Computed values

Crystal, Symmetry, Functional, Result
TiV2Ni7, C2/m, r2SCAN, unit cell volume (20 atoms) 226.8 Å³
InGa2BAsP3, Cm, HSEsol+SOC, cell volume V (16 atoms) 308.8 Å³
MnFe2Pd6, C2/m, r2SCAN, unit cell volume (Z = 2) 261.0 Å³
GdAuSb2, P4/nmm, MACE-MPA-0 (machine-learned potential), unit cell volume (8 atoms) 198.1 Å³; volume per atom 24.77 Å³
Ag3Ga2AlSeS5, P1, HSE06, volume of the unit cell 530.5 Å³; number of atoms in the cell 24; volume per atom 22.10 Å³
Ag3PaTe4, P-43m, r2SCAN+rVV10, unit-cell volume (8 atoms) 274.2 Å³
Sc2Ta2Ni2Pt3, I4/mmm, r2SCAN, conventional cell volume 288.9 Å³; number of atoms in the cell 18; volume per atom 16.05 Å³
Ca2SbCl, P3m1, PET-OMat-S (machine-learned potential), unit cell volume 139.0 Å³; number of atoms in the cell 4; volume per atom 34.76 Å³